DFT results

Task: estimate the r²SCAN result for Sr2Au2Sb in Immm.
Answer: unit cell volume 275.9 Å³ and number of formula units Z 2

Q: What does EAM (force field) give for Al$_{3}$Ti$_{5}$ in I4/mcm, tetragonal?
A: The unit cell volume (32 atoms) is 580.7 Å³ and the volume per atom is 18.15 Å³.

Task: estimate the r²SCAN result for ZnHgMg$_{2}$O$_{4}$ in P4/mmm, tetragonal.
Answer: unit cell volume 89.65 Å³, number of atoms in the cell 8 and volume per atom 11.21 Å³

Q: What does r²SCAN give for CuPdNi$_{2}$Mn$_{2}$ in P4/mmm, tetragonal?
A: The unit cell volume is 76.40 Å³ and the number of atoms in the cell is 6.

Q: What does r²SCAN give for TaTi$_{2}$CN$_{2}$ in Immm, orthorhombic?
A: The unit cell volume is 121.1 Å³, the number of formula units Z is 2 and the volume per atom is 10.09 Å³.

Task: estimate the PBE result for Lu3CuS3Te2 in P-62m.
Answer: unit cell volume (Z = 1) 327.7 Å³ and volume per atom 36.41 Å³

Q: What does PBEsol give for SnPb2STe2 in Imm2 (remark: doubtful: it relaxed to a cell whose proportions differ from the given one's by over 8%)?
A: The unit cell volume (12 atoms) is 359.5 Å³.

Task: estimate the PET-MAD-S 1.6+D3(BJ) (machine-learned potential) result for Na2MgSiS4 in I-42m.
Answer: unit cell volume 312.1 Å³ and number of atoms in the cell 16

Task: estimate the r²SCAN result for Be$_{2}$NiB in Pnma, orthorhombic.
Answer: unit cell volume (16 atoms) 125.3 Å³

Q: What does SevenNet-0 (machine-learned potential) give for Mn$_{4}$Mg$_{4}$Si$_{3}$Ge in I4mm, tetragonal (remark: not the ground state)?
A: The unit cell volume is 371.0 Å³ and the number of formula units Z is 2.

Task: estimate the r²SCAN result for Cu3Au-type Ir$_{3}$Ti.
Answer: unit cell volume (4 atoms) 57.40 Å³

Task: estimate the PBE result for CuPt-ordered GaInSb$_{2}$.
Answer: unit cell volume (hexagonal axes) 399.2 Å³ and number of atoms in the cell 12